formula, symmetry, case, functional, remark, electron effective mass [electron masses]
CdMnGa4S8, P-4, -, r²SCAN, -, 0.48
MgAg2SiS4, I-4, -, LDA, -, 0.22
Ba3LaLuS6, R-3c, -, r2SCAN+rVV10, -, 1.20
CH4N2Se, P4/nmm, under an applied pressure of 0.5 GPa, r2SCAN+D3(BJ), -, 0.76
In7Cr9S24, Cm, -, r²SCAN, -, 0.69
RbTiNbO5, Pnma, -, r²SCAN, -, 1.60
C8H12CdN10O2, Cc, -, r2SCAN+rVV10, -, 9.40
Cs2YbBrCl3, Immm, -, PBEsol, -, 0.39
Sr2Nb2S7, Cmc2_1, -, r²SCAN, -, 1.10
CsV2SbO8, P-3, -, r²SCAN, -, 3.60
double perovskite LiLa2RuO6, -, "ε_biax = +2.4% in the (001) plane, all other strains zero", PBEsol, doubtful: the gap is so narrow that the bands may be inverted, 1.48
K3NaFeCl6, C2/m, -, r2SCAN+U+rVV10, -, 27.00
PuBr3-type neodymium bromide, -, -, r2SCAN+rVV10, -, 1.10
ZnAt2, P42/nmc, -, r2SCAN+rVV10, -, 0.16
K3Mg2CdCl9, P-3m1, -, r2SCAN+rVV10, -, 0.40
cobalt phosphosulfide, Pmn2_1, -, r²SCAN, -, 0.81